First-principles data

r²SCAN gives a ScPt/In2AsP(110) Schottky junction an energy per unit interface area of 0.10 J/m^2. r²SCAN gives a NiAs/AlGaN2(10-10) Schottky junction an energy per unit interface area of 1.86 J/m^2. r²SCAN predicts that Co on c-BN(001) has an energy per unit interface area of 5.38 J/m^2. r²SCAN predicts that ZrPt3 on AlP(110) has an energy per unit interface area of 0.51 J/m^2. r²SCAN predicts that a Ta/AlN(10-10) Schottky junction has an energy per unit interface area of 2.08 J/m^2. r²SCAN gives a HfB2/6H-SiC(000-1) Schottky junction an energy per unit interface area of 1.55 J/m^2. r²SCAN predicts that a Tl/In2AsP(110) Schottky junction has an energy per unit interface area of 0.50 J/m^2. r²SCAN gives a ScRh/GaAs(001) Schottky junction an energy per unit interface area of 0.55 J/m^2. r²SCAN gives a Ru2P/β-Ga2O3(001) Schottky junction an energy per unit interface area of 1.79 J/m^2. r²SCAN gives IrSn2 on GaN(0001) an energy per unit interface area of 1.76 J/m^2. r²SCAN predicts that Ir on ZnS(110) has an energy per unit interface area of 1.80 J/m^2. r²SCAN predicts that a C49-TiSi2/In2AsP(001) Schottky junction has an energy per unit interface area of 0.475 J/m^2. r²SCAN predicts that Sn on AlAs(110) has an energy per unit interface area of 0.661 J/m^2. r²SCAN gives ZrN on diamond(110) an energy per unit interface area of 4.33 J/m^2. r²SCAN gives a Pd2Ge/AlGaN2(0001) Schottky junction an energy per unit interface area of 1.84 J/m^2. r²SCAN predicts that a HfSi2/GaP(001) Schottky junction has an energy per unit interface area of -0.0193 J/m^2. r²SCAN gives a Sr/BAs(110) Schottky junction an energy per unit interface area of -2.16 J/m^2. r²SCAN predicts that Lu5Si3 on Si(001) has an energy per unit interface area of 0.91 J/m^2. r²SCAN gives a ZrPt3/AlGaN2(10-10) Schottky junction an energy per unit interface area of 1.55 J/m^2. r²SCAN predicts that a Rh/AlN(000-1) Schottky junction has an energy per unit interface area of 2.43 J/m^2. r²SCAN predicts that a Pt2Te3/GaN(000-1) Schottky junction has an energy per unit interface area of 1.94 J/m^2. r²SCAN gives a Ni3Ge/AlSb(001) Schottky junction an energy per unit interface area of 0.90 J/m^2. r²SCAN predicts that a Sc3FeC4/4H-SiC(000-1) Schottky junction has an energy per unit interface area of 1.64 J/m^2. r²SCAN gives a ZrRu2/6H-SiC(000-1) Schottky junction an energy per unit interface area of 0.88 J/m^2. r²SCAN gives a TiCr2/AlN(000-1) Schottky junction an energy per unit interface area of 1.18 J/m^2. r²SCAN predicts that ErSb on AlP(110) has an energy per unit interface area of 0.88 J/m^2. r²SCAN gives an Os/CdSe(000-1) Schottky junction an energy per unit interface area of 1.75 J/m^2. r²SCAN gives a RhGe/Ge(001) Schottky junction an energy per unit interface area of 1.06 J/m^2. r²SCAN predicts that a PtBi2/diamond(001) Schottky junction has an energy per unit interface area of 4.71 J/m^2. r²SCAN gives a PdSi/Si(110) Schottky junction, with segregated Se an energy per unit interface area of 0.81 J/m^2. r²SCAN gives a Ni2Ga3/BAs(001) Schottky junction an energy per unit interface area of 1.12 J/m^2. r²SCAN predicts that a ZrC/N-terminated diamond(110) Schottky junction has an energy per unit interface area of 6.51 J/m^2.